Compound  Space group  System  Method  Surface ionisation energy [eV]
Y₃AlO₆(0 1 0) surface  Cmc2₁, orthorhombic  terminated by 2 O over O, from the bulk band edges  HSE  8.0
Zn₃Mn₃O₈(1 1 1̄) surface  C2/m, monoclinic  terminated by Zn over 2 O, from the bulk band edges  r²SCAN  4.2
Ni₄Nb₂O₉(0 0 1) surface  Pbcn, orthorhombic  terminated by a half-occupied layer of Ni over O, O, O, Nb, Ni, 3 O, Ni, Nb, O, O, O and 2 Ni, from the bulk band edges  HSE  5.5
AgGaSTe  Cc  (010) surface, 12.7 Å film  HSE  6.0
CaBe₂Sb₂(0001) surface  P3̄m1, trigonal  -  r2SCAN+rVV10  4.8
LuBiO3  Pnma  (100) surface, 9.1 Å film  r2SCAN+D3(BJ)  5.7
FeRuO₄(1 0 1̄) surface  P2₁/c, monoclinic  terminated by 2 O over FeRu, from the bulk band edges  r²SCAN  7.0
NaSnF₂Br(0 1 0) surface  P2₁/m, monoclinic  d_slab = 8.1 Å  HSE12s  6.2